Calculated properties

Al₂Cu₄MgMn (I4₁/amd) | r2SCAN meta-GGA | electric field gradient (EFG) Vzz at magnesium nuclei -0.17 ×10²¹ V/m² | quadrupole asymmetry parameter for magnesium 0.75 | size of the Mg NMR quadrupolar coupling CQ 0.827 MHz | highest nuclear quadrupole resonance frequency of magnesium 0.228 MHz | electric field gradient (EFG) Vzz at manganese nuclei -0.43 ×10²¹ V/m² | quadrupole asymmetry parameter for manganese 0.81
GeIrSr (P-6m2) | r2SCAN meta-GGA | electric field gradient (EFG) Vzz at strontium nuclei -6.44 ×10²¹ V/m² | quadrupole asymmetry parameter for strontium 0.00 | size of the Sr NMR quadrupolar coupling CQ 47.5 MHz | highest nuclear quadrupole resonance frequency of strontium 7.92 MHz | electric field gradient (EFG) Vzz at germanium nuclei 11.9 ×10²¹ V/m² | quadrupole asymmetry parameter for germanium 0.00
Al(OH)₂Br·2H₂O (C2/c) | r²SCAN+rVV10 | electric field gradient (EFG) Vzz at aluminum nuclei -1.48 ×10²¹ V/m² | quadrupole asymmetry parameter for aluminum 0.50 | size of the Al NMR quadrupolar coupling CQ 5.25 MHz | highest nuclear quadrupole resonance frequency of aluminum 1.51 MHz | electric field gradient (EFG) Vzz at bromine nuclei -3.00 ×10²¹ V/m² | quadrupole asymmetry parameter for bromine 0.78
LaAu9Sn2 (R-3m) | r2SCAN meta-GGA | electric field gradient (EFG) Vzz at lanthanum nuclei 11.0 ×10²¹ V/m² | quadrupole asymmetry parameter for lanthanum 0.00 | size of the La NMR quadrupolar coupling CQ 54.8 MHz | highest nuclear quadrupole resonance frequency of lanthanum 11.8 MHz | electric field gradient (EFG) Vzz at tin nuclei -3.02 ×10²¹ V/m² | quadrupole asymmetry parameter for tin 0.00
cubic NiS₂ | r2SCAN meta-GGA | electric field gradient (EFG) Vzz at nickel nuclei -2.01 ×10²¹ V/m² | quadrupole asymmetry parameter for nickel 0.32 | size of the Ni NMR quadrupolar coupling CQ 7.85 MHz | highest nuclear quadrupole resonance frequency of nickel 3.99 MHz | electric field gradient (EFG) Vzz at sulfur nuclei 20.5 ×10²¹ V/m² | quadrupole asymmetry parameter for sulfur 0.00
CuInTi (P6₃/mmc) | r2SCAN meta-GGA | electric field gradient (EFG) Vzz at titanium nuclei -6.42 ×10²¹ V/m² | quadrupole asymmetry parameter for titanium 0.11 | size of the Ti NMR quadrupolar coupling CQ 38.4 MHz | highest nuclear quadrupole resonance frequency of titanium 8.21 MHz | electric field gradient (EFG) Vzz at copper nuclei 1.36 ×10²¹ V/m² | quadrupole asymmetry parameter for copper 0.13
Ge₂SbTe₄ (C2/m) | r²SCAN+rVV10 | electric field gradient (EFG) Vzz at germanium nuclei 1.01 ×10²¹ V/m² | quadrupole asymmetry parameter for germanium 0.71 | size of the Ge NMR quadrupolar coupling CQ 4.76 MHz | highest nuclear quadrupole resonance frequency of germanium 0.760 MHz | electric field gradient (EFG) Vzz at antimony nuclei 5.24 ×10²¹ V/m² | quadrupole asymmetry parameter for antimony 0.82
MgRhOsO6 (P42nm) | r2SCAN meta-GGA | electric field gradient (EFG) Vzz at magnesium nuclei 0.46 ×10²¹ V/m² | quadrupole asymmetry parameter for magnesium 0.68 | size of the Mg NMR quadrupolar coupling CQ 2.23 MHz | highest nuclear quadrupole resonance frequency of magnesium 0.620 MHz | electric field gradient (EFG) Vzz at rhodium nuclei -1.82 ×10²¹ V/m²
As₂CaMgSn (Cmc2₁) | r²SCAN+rVV10 | electric field gradient (EFG) Vzz at calcium nuclei 1.93 ×10²¹ V/m² | quadrupole asymmetry parameter for calcium 0.04 | size of the Ca NMR quadrupolar coupling CQ 1.91 MHz | highest nuclear quadrupole resonance frequency of calcium 0.409 MHz | electric field gradient (EFG) Vzz at magnesium nuclei 0.24 ×10²¹ V/m² | quadrupole asymmetry parameter for magnesium 0.99
Ca₂SnZn₂ (Cmmm) | r2SCAN meta-GGA | electric field gradient (EFG) Vzz at calcium nuclei 0.48 ×10²¹ V/m² | quadrupole asymmetry parameter for calcium 0.38 | size of the Ca NMR quadrupolar coupling CQ 0.473 MHz | highest nuclear quadrupole resonance frequency of calcium 0.100 MHz | electric field gradient (EFG) Vzz at zinc nuclei -5.88 ×10²¹ V/m² | quadrupole asymmetry parameter for zinc 0.93
SSeSn₂ (Pmn2₁) | r²SCAN+rVV10 | electric field gradient (EFG) Vzz at selenium nuclei -6.38 ×10²¹ V/m² | quadrupole asymmetry parameter for selenium 0.25 | electric field gradient (EFG) Vzz at sulfur nuclei -4.63 ×10²¹ V/m² | quadrupole asymmetry parameter for sulfur 0.14 | size of the S NMR quadrupolar coupling CQ 7.77 MHz | highest nuclear quadrupole resonance frequency of sulfur 3.90 MHz
C₁₄H₁₂N₂O₈ (P-1) | r²SCAN+rVV10 | electric field gradient (EFG) Vzz at nitrogen nuclei -2.42 ×10²¹ V/m² | quadrupole asymmetry parameter for nitrogen 0.60 | size of the N NMR quadrupolar coupling CQ 1.19 MHz | highest nuclear quadrupole resonance frequency of nitrogen 1.08 MHz
Na3ScBr6 (P-31c) | r²SCAN+rVV10 | electric field gradient (EFG) Vzz at scandium nuclei -0.29 ×10²¹ V/m² | quadrupole asymmetry parameter for scandium 0.00 | size of the Sc NMR quadrupolar coupling CQ 1.54 MHz | highest nuclear quadrupole resonance frequency of scandium 0.330 MHz | electric field gradient (EFG) Vzz at bromine nuclei 10.9 ×10²¹ V/m² | quadrupole asymmetry parameter for bromine 0.42
AuNi₄Y (F-43m) | r2SCAN meta-GGA | electric field gradient (EFG) Vzz at yttrium nuclei 0.00 ×10²¹ V/m² | electric field gradient (EFG) Vzz at nickel nuclei 0.31 ×10²¹ V/m² | quadrupole asymmetry parameter for nickel 0.00 | size of the Ni NMR quadrupolar coupling CQ 1.22 MHz | highest nuclear quadrupole resonance frequency of nickel 0.611 MHz | electric field gradient (EFG) Vzz at gold nuclei 0.00 ×10²¹ V/m²
Al₃Ge₂IrLa₃ (P-62m) | r2SCAN meta-GGA | electric field gradient (EFG) Vzz at lanthanum nuclei -3.92 ×10²¹ V/m² | size of the La NMR quadrupolar coupling CQ 19.5 MHz | highest nuclear quadrupole resonance frequency of lanthanum 4.17 MHz | electric field gradient (EFG) Vzz at aluminum nuclei -3.14 ×10²¹ V/m² | quadrupole asymmetry parameter for aluminum 0.23
Ac₂O₅Tc (I4/m) | r2SCAN meta-GGA | electric field gradient (EFG) Vzz at actinium nuclei -10.5 ×10²¹ V/m² | quadrupole asymmetry parameter for actinium 0.70 | electric field gradient (EFG) Vzz at technetium nuclei 17.6 ×10²¹ V/m² | quadrupole asymmetry parameter for technetium 0.00 | size of the Tc NMR quadrupolar coupling CQ 55.0 MHz | highest nuclear quadrupole resonance frequency of technetium 9.17 MHz